1. Ba3PbO4 (space group C2/m): r2SCAN meta-GGA calculated least direct gap with spin-orbit coupling 2.90 eV
2. F8 Na2 U1 (space group I4/mmm): r2SCAN meta-GGA calculated least direct gap with spin-orbit coupling 3.08 eV
3. Au2 K2 O1 Rb2 (space group Immm): r2SCAN meta-GGA calculated least direct gap with spin-orbit coupling 1.14 eV
4. Ac1 Na3 O6 Tl2 (space group C2/m): r2SCAN meta-GGA calculated least direct gap with spin-orbit coupling 1.27 eV
5. Cl8 H2 Nb1 Tl1 (space group P-1): r²SCAN+rVV10 calculated least direct gap with spin-orbit coupling 2.42 eV
6. C18H14Cl2N2Pt (space group C2/c): r²SCAN+rVV10 calculated least direct gap with spin-orbit coupling 2.01 eV
7. Sr3CaPa2N6 (space group C2/m): r2SCAN meta-GGA calculated least direct gap with spin-orbit coupling 1.07 eV